Within DFT-r2SCAN, In<sub>3</sub>AlP<sub>4</sub> in I-42m, no. 121 is found to have a unit-cell volume of 388.7 Å³ and a number of formula units Z of 2.
CSi<sub>3</sub>O<sub>8</sub> in C2, no. 5 was studied in LDA+U, where its unit-cell volume equals 249.1 Å³ and its number of atoms in the cell equals 24.
Within HISS, nickel monoboride in C2/m, no. 12 is found to have a unit-cell volume (Z = 4) of 68.18 Å³.
Within DFT-PBE, Co<sub>2</sub>RuSi<sub>6</sub> in Immm, no. 71 is found to have a unit-cell volume (18 atoms) of 244.5 Å³.
MgYPdSi<sub>2</sub> in F222, no. 22 was studied in DFT-PBEsol, where its unit-cell volume (20 atoms) equals 348.9 Å³.
Within EAM (force field), Co<sub>4</sub>PdPt<sub>3</sub> in Cm, no. 8 is found to have a unit-cell volume (16 atoms) of 203.6 Å³ and a volume per atom of 12.72 Å³.
Within DFT-r2SCAN, LaThSi<sub>2</sub> in Cmcm, no. 63 is found to have a unit-cell volume (16 atoms) of 401.1 Å³ and a volume per atom of 25.07 Å³.
Within DFT-r2SCAN, AlMoReO<sub>8</sub> in P2<sub>1</sub>/m, no. 11 is found to have a unit-cell volume (Z = 2) of 317.7 Å³.
M'-yttrium orthotantalate was studied in SOGGA11 (remark: doubtful: this method may have relaxed the cell to another structure than the given one), where its unit-cell volume equals 159.5 Å³ and its number of atoms in the cell equals 12.
Within RPBE+D3, gamma-InSe in R3m is found to have a unit-cell volume (hexagonal axes, Z = 6) of 362.2 Å³.
Within DFT-PBEsol, IrRh6In in P4/mmm is found to have a unit-cell volume of 113.9 Å³ and a number of atoms in the cell of 8.
spinel nickel(II) chromite in Fd-3m, no. 227 was studied in BLYP, where its unit-cell volume (Z = 8) equals 599.2 Å³.
Sr<sub>5</sub>IrPbGe in Fmmm, no. 69 was studied in DFT-r2SCAN, where its unit-cell volume equals 2145 Å³, its number of formula units Z equals 8 and its volume per atom equals 33.51 Å³.
Heusler Co<sub>2</sub>MnSn was studied in revPBE+D3, where its unit-cell volume equals 206.2 Å³, its number of atoms in the cell equals 16 and its volume per atom equals 12.89 Å³.
Within DFT-HSE06, cobaltous oxide in R3m, no. 160 is found to have a unit-cell volume (hexagonal axes) of 71.25 Å³, a number of atoms in the cell of 6 and a volume per atom of 11.87 Å³.
Within DFT-PBEsol, AgTl<sub>2</sub>TaO<sub>4</sub> in Cm, no. 8 is found to have a unit-cell volume of 291.3 Å³ and a number of atoms in the cell of 16.